We ran AM05 on monoclinic Ge3Sn4 (C2/m) (remark: doubtful: the average over energy may be far from the value at the Fermi level itself, and can even change the other way) and found that its D(E) averaged from about 0.2 eV below to about 0.2 eV above EF is 0.449 states/eV per atom.
When rhombohedral Sn4Au2Ag (R-3m) is calculated with PBEsol (remark: doubtful), the D(E) averaged from about 0.2 eV below to about 0.2 eV above EF is 0.407 states/eV per atom.
When tetragonal AgCrZr2 (P4/mmm) ((001)-plane biaxial strain: +2%, cell clamped out of plane) is calculated with PBEsol, the D(E) averaged from about 0.2 eV below to about 0.2 eV above EF is 1.065 states/eV per atom, the average Fermi velocity is 2.946 10⁵ m/s, the strain energy Es is 10.93 meV per atom and the average in-plane normal stress (+ tensile, − compressive) is 5.070 GPa.
We ran LDA on hexagonal Rh3Ti (P6_3/mmc) and found that its D(E) averaged from about 0.2 eV below to about 0.2 eV above EF is 0.864 states/eV per atom.
When Sc2SeTe (R-3m) is calculated with LDA, the D(E) averaged from about 0.2 eV below to about 0.2 eV above EF is 0.548 states/eV per atom and the average Fermi velocity is 3.451 10⁵ m/s.
When tetragonal FeRu2V5 (I4/mmm) (+2% uniaxial strain parallel to [001]) is calculated with SCAN, the D(E) averaged from about 0.2 eV below to about 0.2 eV above EF is 0.688 states/eV per atom.
We ran PBEsol on tetragonal Au6TaMg (P4/mmm) (+1.2% (100) biaxial strain) and found that its D(E) averaged from about 0.2 eV below to about 0.2 eV above EF is 0.595 states/eV per atom, its strain energy Es is 0.291 meV per atom and its average in-plane normal stress (+ tensile, − compressive) is 0.506 GPa.
We ran r²SCAN on tetragonal AgZr2Lu2 (I4/mmm) and found that its D(E) averaged from about 0.2 eV below to about 0.2 eV above EF is 1.223 states/eV per atom.
When tetragonal In5ReCe (P4/mmm) is calculated with PBEsol (remark: doubtful), the D(E) averaged from about 0.2 eV below to about 0.2 eV above EF is 1.198 states/eV per atom, the electron spin polarization in an energy window around EF is 40.14 % and the highest spin moment of any atom is 0.539 μB.
When IrRhSi2 (P21/m) (+1% biaxial strain in the (010) plane) is calculated with optB88-vdW (remark: doubtful: the average over energy may be far from the value at the Fermi level itself, and can even change the other way), the D(E) averaged from about 0.2 eV below to about 0.2 eV above EF is 0.320 states/eV per atom.
We ran r2SCAN+rVV10 on tetragonal Zn2NiFe (P4/mmm) and found that its D(E) averaged from about 0.2 eV below to about 0.2 eV above EF is 0.422 states/eV per atom, its average Fermi velocity is 4.970 10⁵ m/s, its electron spin polarization in an energy window around EF is -32.75 % and its highest spin moment of any atom is 2.804 μB.
When cubic Li7Rh (Fm-3m) ([001], [110] shear strain component = +3.38%) is calculated with LDA, the D(E) averaged from about 0.2 eV below to about 0.2 eV above EF is 0.401 states/eV per atom, the strain energy Es is 1.082 meV per atom and the shearing stress is 0.701 GPa.
When tetragonal TiPS (P4/nmm) (keeping the ZrPS lattice) is calculated with HSE06, the D(E) averaged from about 0.2 eV below to about 0.2 eV above EF is 0.289 states/eV per atom.
When tetragonal InTiSc2O (P4/mmm) (keeping the Sc2TiAlO lattice) is calculated with TM, the D(E) averaged from about 0.2 eV below to about 0.2 eV above EF is 0.678 states/eV per atom, the electron spin polarization in an energy window around EF is -8.52 % and the highest spin moment of any atom is 0.316 μB.
When the tetragonal CoFeTa4 (100) surface (I422) (thickness t = 12.1 Å) is calculated with PBEsol, the D(E) averaged from about 0.2 eV below to about 0.2 eV above EF is 1.104 states/eV per atom.
We ran PBEsol on tetragonal NbTaHf2C4 (I4/mmm) and found that its D(E) averaged from about 0.2 eV below to about 0.2 eV above EF is 0.289 states/eV per atom, its modulus of rigidity (Hill average) is 211.6 GPa, its VRH-averaged elastic modulus E is 510.9 GPa, its elastic stiffness c11 is 640.2 GPa, its elastic stiffness c12 is 111.8 GPa and its elastic stiffness c13 is 118.3 GPa.